DFT results

Calculations on MoPt2-type VPt2 (Immm, no. 71) with r2SCAN yield a conventional cell volume of 87.30 Å³ and a number of atoms in the cell of 6.
With HSE06+D3, we obtain for chalcopyrite MgSiP2 (I-42d, no. 122) a conventional cell volume of 320.6 Å³ and a number of atoms in the cell of 16.
Calculations on tetragonal perovskite TiSnO3 with r2SCAN+rVV10 yield a conventional cell volume of 64.60 Å³ and a number of atoms in the cell of 5.
With r2SCAN, we obtain for K4La3PuO8 (R-3m) a conventional cell volume (hexagonal axes, Z = 3) of 877.4 Å³ and a volume per atom of 18.28 Å³.